First-principles data

Formula & Space group & Functional & Remark & Total energy with respect to the P63/mmc-ordered phase [meV/atom] \\
\hline
Sc2GeTe & P-3m1 & HSE06 & doubtful: it includes the strain energy of another functional's geometry & 178.0 \\